First-principles data

With PBEsol, we obtain for HfVN2 (space group No. 187) a unit cell volume (Z = 1) of 39.46 Å³.

With r2SCAN, we obtain for Cu4TiSe4 (space group No. 215) a unit cell volume of 176.9 Å³ and a number of formula units Z of 1.

Calculations on Mg3Lu (space group No. 221) with PBE+U yield a unit cell volume (Z = 1) of 98.02 Å³.

Calculations on NaLiH2S2 (space group Pccm) with PBE yield a unit cell volume of 233.0 Å³ and a number of formula units Z of 2.

With HSE06, we obtain for L12 TiNi3 (space group No. 221) a unit cell volume of 45.33 Å³ and a number of atoms in the cell of 4.

Calculations on Mg4Au3Ga (space group No. 123) with r2SCAN yield a unit cell volume (Z = 1) of 142.2 Å³.

With PET-OMat-S (machine-learned potential), we obtain for Mg3Zr (space group No. 123) a unit cell volume (Z = 1) of 88.99 Å³.

Calculations on PdIr3Ge2Si2 (space group Pm) with PBEsol yield a unit cell volume (8 atoms) of 118.9 Å³.

Calculations on TiAl2 (space group No. 59) with PET-OMat-S (machine-learned potential) yield a unit cell volume of 99.27 Å³ and a number of atoms in the cell of 6.

Calculations on Cd2Hg2ZnSe5 (space group No. 160) with LDA yield a unit cell volume (hexagonal axes, 30 atoms) of 795.3 Å³ and a volume per atom of 26.51 Å³.

Calculations on rhenium(VI) oxide (space group No. 182) with MS1 yield a unit cell volume (Z = 2) of 92.18 Å³.

With PBEsol, we obtain for Hf3RuPd2 (space group No. 123) a unit cell volume of 103.9 Å³, a number of formula units Z of 1 and a volume per atom of 17.32 Å³.

Calculations on NbAg3Au (space group No. 8) with vdW-DF2 yield a unit cell volume (Z = 2) of 196.8 Å³ and a volume per atom of 19.68 Å³.

Calculations on Ag2SbBr5 (space group No. 8) with r2SCAN+rVV10 yield a unit cell volume of 501.1 Å³ and a number of formula units Z of 2.

Calculations on strontium yttrate (space group No. 227) with GAM yield a unit cell volume (Z = 8) of 961.6 Å³.

With r2SCAN, we obtain for lead chlorobromide (space group No. 62) a unit cell volume of 336.7 Å³ and a number of atoms in the cell of 12.

Calculations on Mo2CuAl5 (space group No. 123) with EAM (force field) yield a unit cell volume (Z = 1) of 130.8 Å³.

Calculations on Ta2VCN2 (space group No. 6) with r2SCAN+SOC yield a unit cell volume of 65.17 Å³, a number of atoms in the cell of 6 and a volume per atom of 10.86 Å³.

With LDA, we obtain for ZnHg4Se4Te (space group I-4m2) a unit cell volume of 556.9 Å³ and a number of formula units Z of 2.

With optB88-vdW, we obtain for chromium aluminium carbide MAX phase a unit cell volume of 89.12 Å³ and a number of formula units Z of 2.

Calculations on Ti6PtAg (space group No. 200) with r2SCAN+rVV10 yield a unit cell volume (8 atoms) of 129.2 Å³.

With HSE06, we obtain for In2C (space group No. 194) a unit cell volume of 112.3 Å³, a number of atoms in the cell of 6 and a volume per atom of 18.71 Å³.

With MACE-MPA-0 (machine-learned potential), we obtain for BiSbSe4 (space group No. 65) a unit cell volume of 370.4 Å³ and a number of atoms in the cell of 12.

With PBE, we obtain for marcasite iron ditelluride (space group No. 58) a unit cell volume (Z = 2) of 132.0 Å³ and a volume per atom of 21.99 Å³.

Calculations on Cd2SSe (space group No. 123) with SevenNet-l3i5 (machine-learned potential) yield a unit cell volume of 89.49 Å³, a number of formula units Z of 1 and a volume per atom of 22.37 Å³.

With PET-OMat-S (machine-learned potential), we obtain for TaNbWRu9 (space group No. 156) a unit cell volume of 176.0 Å³ and a number of atoms in the cell of 12.

With r2SCAN, we obtain for ScNbO4 (space group C2/m) a unit cell volume of 328.9 Å³ and a number of atoms in the cell of 24.

With r2SCAN, we obtain for Ba8Ag2Zn (space group No. 12) a unit cell volume (Z = 2) of 1005 Å³ and a volume per atom of 45.66 Å³.

Calculations on GaAl2Te3 (space group No. 12) with r2SCAN+D3(BJ) yield a unit cell volume (24 atoms) of 749.9 Å³.

Calculations on ZrMo3V2N6 (space group No. 156) with PBEsol yield a unit cell volume of 115.9 Å³ and a number of atoms in the cell of 12.

Calculations on stillwellite-type lead borophosphate with LDA yield a unit cell volume (24 atoms) of 275.4 Å³.

With r2SCAN, we obtain for ZrMoSi (space group No. 62) a unit cell volume (12 atoms) of 202.3 Å³.